Calculated properties

Zr2TeS3 [P-3m1]
functional: QSGW with the vertex
fundamental gap from vertex-corrected quasiparticle self-consistent GW: 0.83 eV
minimum direct band gap from QSGW with vertex corrections: 0.91 eV

In$_{2}$GaAlP$_{4}$ [No. 121]
functional: QSGW with the vertex
fundamental gap from vertex-corrected quasiparticle self-consistent GW: 2.32 eV
minimum direct band gap from QSGW with vertex corrections: 2.32 eV
experiment: Al0.25Ga0.25In0.5P (alloy, F-43m): band gap 2.25 eV (disordered alloy, at direct-indirect crossover composition)